{"formula": "AuCu3-type YIn₃(111) surface", "case": "d_slab = 10.5 Å", "xc": "r²SCAN", "surface formation energy [J/m²]": 0.7}
{"formula": "Pt₃Ge(010) surface", "sg": "C2/m", "case": "d_slab = 11.7 Å", "xc": "GGA-PBE", "surface formation energy [J/m²]": 1.9}
{"formula": "Ce₂N₂Te(105) surface", "sg": "I4/mmm", "xc": "r2SCAN+rVV10", "surface formation energy [J/m²]": 1.0}
{"formula": "La2Si", "sg": "I4/mcm", "case": "(110) surface", "xc": "GGA-PBE", "remark": "perhaps lowered by a distortion", "surface formation energy [J/m²]": 0.8}
{"formula": "MgSiO₃(100) surface", "sg": "C2/m", "case": "d_slab = 18.8 Å", "xc": "GGA-PBE", "surface formation energy [J/m²]": 0.1}
{"formula": "NbWMo(100) surface", "sg": "Fmm2", "case": "d_slab = 4.8 Å", "xc": "DFT-LDA", "remark": "doubtful: it includes the strain energy of another functional's geometry", "surface formation energy [J/m²]": 3.8}
{"formula": "LaScCu2", "sg": "P4/mmm", "case": "(102) surface", "xc": "r²SCAN", "remark": "perhaps lowered by a distortion", "surface formation energy [J/m²]": 1.1}
{"formula": "Hg2PBr", "sg": "R3m", "case": "(11-20) surface, 4.3 Å film", "xc": "PET-OMat-S (machine-learned potential)", "surface formation energy [J/m²]": 0.0}